DFT results

DFT-r2SCAN predicts that hexagonal Ba3InRh2O9 (space group P6_3/mmc) has an energy above hull (E_hull) of 0.0 meV/atom, an E_coh per atom of 4.98 eV atom⁻¹ and a theoretical density of 6.88 g/cc.
DFT-r2SCAN predicts that FePd5Au4 (space group P4/mmm) has an electric field gradient V_zz at Fe of 0.54 ×10²¹ V/m² and a quadrupole asymmetry parameter for iron of 0.00.
DFT-r2SCAN predicts that LaNi6Cu6 (space group Immm) has an occupation n_5d per La atom of 2.5, a mean energy of the filled lanthanum 5d states measured from the Fermi level of -3.11 eV, an occupation n_4f per La atom of 0.2, a mean energy of the filled lanthanum 4f states measured from the Fermi level of -2.09 eV, an occupation n_3d per Ni atom of 8.9 and a mean energy of the filled nickel 3d states measured from the Fermi level of -1.68 eV.
DFT-r2SCAN predicts that the (010) surface of Zn5Al3 (space group Cmmm) (ending in half a plane of Zn2Al2 over Zn3Al) has a work function Φ of 4.39 eV.
DFT-PBEsol predicts that monoclinic Ta2MoGe2Si4 (space group C2) (at 12 GPa) has a density of electronic states g(E) within roughly 0.2 eV on either side of the Fermi level of 0.320 states/eV per atom.
r²SCAN + spin-orbit coupling predicts that orthorhombic BiCuSF2 (space group Cmcm) has a thermopower S (undoped, T = 900 K) of -602 uV/K.
DFT-HSE06 gives Rb2NbF7 (space group C2/c) a calculated band gap of 6.86 eV.
DFT-r2SCAN predicts that hexagonal TaRhIr (space group P6_3/mmc) has a bulk modulus of 297 GPa.